First-principles data

## Ni2AlSi2Ge [P21]
HSEsol+SOC results
density of states within about 0.4 eV of the Fermi energy: 0.166 states/eV per atom

## Ga$_3$AgFe$_2$ [P4/mmm, No. 123], FM ordering
PBEsol results
density of states within about 0.4 eV of the Fermi energy: 0.811 states/eV per atom
spin polarization P close to the Fermi level: -33.43 %
highest spin moment of any atom: 0.431 Bohr magnetons

## Mo$_3$HfSe$_2$Te$_6$ [P3m1, No. 156], -1.2% uniaxial deformation along [0001]
PBEsol results
density of states within about 0.4 eV of the Fermi energy: 0.242 states/eV per atom

## Ni$_{12}$Pt$_2$Si$_7$ [P-6, No. 174], Co-on-Ni substitution (site 4 of 4), with 8.33% cobalt
SOGGA results
density of states within about 0.4 eV of the Fermi energy: 0.512 states/eV per atom
spin polarization P close to the Fermi level: -4.04 %
net spin magnetization integrated over the cell: 0.479 Bohr magnetons
highest spin moment of any atom: 0.532 Bohr magnetons

## Hf$_4$C [Pm-3m, No. 221]
LDA results
density of states within about 0.4 eV of the Fermi energy: 1.091 states/eV per atom

## La2CoNi [P-3m1], 3 + 3 superlattice
PBEsol results
remark: doubtful
density of states within about 0.4 eV of the Fermi energy: 0.943 states/eV per atom

## BiIn$_2$CoLa [P4/mmm, No. 123]
PBEsol results
density of states within about 0.4 eV of the Fermi energy: 0.715 states/eV per atom
Voigt–Reuss–Hill shear modulus: 26.42 GPa
aggregate Young's modulus Y (VRH): 70.42 GPa
elastic tensor component C$_{11}$: 142.2 GPa
elastic tensor component C$_{12}$: 41.04 GPa
elastic tensor component C$_{13}$: 38.09 GPa

## AlV [Cmmm, No. 65]
optB88-vdW results
density of states within about 0.4 eV of the Fermi energy: 0.742 states/eV per atom

## TiSeTe [F-43m, No. 216], in the HfSeTe lattice
PBEsol results
density of states within about 0.4 eV of the Fermi energy: 0.612 states/eV per atom

## W6Si3C2N [P2], +1% biaxial strain in the (001) plane, other dimensions held
SCAN results
density of states within about 0.4 eV of the Fermi energy: 0.440 states/eV per atom

## GaZr$_2$N [P6$_3$/mmc, No. 194], neutral native Ga interstitial, 32-atom simulation cell
vdW-DF results
density of states within about 0.4 eV of the Fermi energy: 0.383 states/eV per atom

## TiIrSi [Pnma], Co substituting for Ti, 1 in 8
PBEsol results
density of states within about 0.4 eV of the Fermi energy: 0.652 states/eV per atom
spin polarization P close to the Fermi level: 1.07 %
net spin magnetization integrated over the cell: 0.380 Bohr magnetons
highest spin moment of any atom: 0.431 Bohr magnetons